SiC (Cmmm), +2.25% shear strain between [010] and [100]; r²SCAN+D3(BJ); calculated bandgap energy: 0.00 eV; vs observed: unstrained SiC (6H): band gap 3.0 eV (indirect, approximate)
CaMgGe₂O₆ (C2/c), Ge_Mg; r²SCAN with HSE06 band edges (remark: further charges may be stable); zero-phonon line energy E_ZPL for capture of a hole by the defect with charge 0: 3.56 eV; Franck-Condon shift d_FC for capture of a hole by a center of charge 0: 1.29 eV; average phonon energy for hole capture in charge state 0: 59 meV; lower bound on the electron–phonon coupling strength (Huang–Rhys S) for hole capture at defect charge 0: 21.9; classical energy barrier for hole capture by multiphonon emission at charge 0: 1.00 eV; PL peak position for radiative hole capture by the 0 charge state: 2.27 eV
FePd₃Ag (C2/m); PBEsol+DMFT (remark: doubtful: the cells may differ in a second way, such as a distortion that only some of them made, so their differences needn't come from the stated change); largest paramagnetic-state d-shell local moment at long times: 2.834 Bohr magnetons; maximum short-time (τ = 0) d-shell moment: 2.983 Bohr magnetons
Rh₁₅Ir₂Pt₁₉ (Cm), intermediate pair configuration; HSE06; average DOS within approximately ±0.4 eV of the Fermi level: 1.123 states/eV per atom
TiCo₂In (Fm3̄m), in the HfCo₂In lattice; PBEsol; min. optical phonon freq. at Γ (imag. as negative): 166.3 cm-1
F-43m GaP(110) on Pm-3m LaAlO3(110); r²SCAN+rVV10 with HSE06 band edges; valence band discontinuity ΔE_v (positive if higher in GaP): 3.40 eV; conduction band discontinuity ΔE_c (positive if higher in GaP): 0.75 eV
Co₈Ni₃Pt₅ (P4/mmm), (111) face; r2SCAN; surface energy: 2.20 J/m2
TiCoRuAl (F4̄3m), (331) face, spin-paired calculation; PBEsol; surface energy: 3.00 J/m2
CsCuO (Cmcm), for T = 300 K; r²SCAN+rVV10; lattice thermal conductivity κ_L in the a direction: 1.3 W/m·K; κ_L along b: 0.80 W/m·K; phonon thermal conductivity parallel to c: 2.5 W/m·K
La2RuSn2 (C2/m); r2SCAN; mean atoms-in-molecules (AIM) charge on La: 1.34 e; mean atoms-in-molecules (AIM) charge on Ru: -0.98 e; mean atoms-in-molecules (AIM) charge on Sn: -0.85 e
SrPtIn (Pnma); r2SCAN (remark: metallic, and in good metals electrons carry most of the heat); bulk-to-shear modulus ratio: 2.56; v_l: 3.46 km s⁻¹; speed of sound (transverse waves): 1.75 km s⁻¹; Debye sound velocity v_D: 1.96 km s⁻¹; Debye characteristic temperature: 201 K; minimum lattice thermal conductivity κ_min: 0.46 W/m·K
ordered Mg₀.₅Cd₀.₅Te₀.₇₅Se₀.₂₅ (C2), for T = 300 K; r²SCAN+rVV10; lattice thermal conductivity κ_L of an individual 100 nm crystallite along the a axis: 1.9 W/m·K; grain-interior phonon thermal conductivity parallel to b at 100 nm grain size: 1.9 W/m·K; lattice thermal conductivity along the c axis within a single 100 nm grain: 2.0 W/m·K
Y5Ni2Bi (I4/mcm); r2SCAN; magnitude of the Bi quadrupole coupling constant: 14.1 MHz; Bi NQR frequency ν_NQR (highest line): 2.34 MHz
Ag₄TeO₄S (P2₁3), Zn_Ag (3-fold site), sublattice concentration 1/16; PBEsol; energy of substitution: -0.45 eV
ordered Rb₀.₅Li₀.₅TbS₂ (Cmcm); r2SCAN; Li–S nearest-neighbor distance: 2.36 Å; Tb–S nearest-neighbor distance: 2.73 Å; Rb–S nearest-neighbor distance: 3.26 Å
Cu₃P (Pm3̄m); LDA; min. optical phonon freq. at Γ (imag. as negative): -124.4 cm-1